Calculated properties

Calculations on W3NiB3 (space group #63) with DFT-r2SCAN yield a volume of the conventional unit cell of 287.6 Å³ and a number of atoms in the cell of 28.

With PET-OMat-S (machine-learned potential), we obtain for Ba2ZrFeO6 (space group #225) a unit cell volume of 564.2 Å³ and a number of formula units Z of 4.

With PBE+D3(BJ), we obtain for rhombohedral dibismuth triselenide (space group #166) a unit cell volume (hexagonal axes) of 423.1 Å³ and a number of atoms in the cell of 15.

With PET-OMat-S (machine-learned potential), we obtain for Cr6O (space group #162) a unit cell volume (7 atoms) of 125.2 Å³ and a volume per atom of 17.89 Å³.

With GFN1-xTB (tight binding), we obtain for aluminum monophosphide (space group #194) a unit cell volume of 83.97 Å³ and a number of formula units Z of 2.

Calculations on KSnH (space group #40) with DFT-HSE06 yield a conventional cell volume of 338.2 Å³ and a number of atoms in the cell of 12.

With r²SCAN+rVV10, we obtain for Sc6GeTe5 (space group #12) a unit cell volume of 589.7 Å³ and a number of atoms in the cell of 24.

Calculations on VTi3Si2Ge2 (space group #6) with DFT-r2SCAN yield a unit cell volume of 119.4 Å³, a number of atoms in the cell of 8 and a volume per atom of 14.93 Å³.

With r²SCAN+rVV10, we obtain for CuSiPS (space group #160) a cell volume (hexagonal axes) of 210.5 Å³ and a number of atoms in the cell of 12.

Calculations on Ti3MoAlCo (space group Amm2) with DFT-PBEsol yield a unit cell volume (Z = 4) of 349.9 Å³.

Calculations on MgHg3S2Se2 (space group R3m) with AM05 yield a volume of the conventional unit cell (hexagonal axes, 24 atoms) of 642.0 Å³.

With DFT-r2SCAN, we obtain for stillwellite-type PrGeBO5 (space group #144) a unit cell volume (24 atoms) of 287.3 Å³.